Computed values

MoIrGeSi [P4mm, tetragonal] / SG4 / cell volume: 55.38 Å³ / number of atoms in the cell: 4 / volume per atom: 13.85 Å³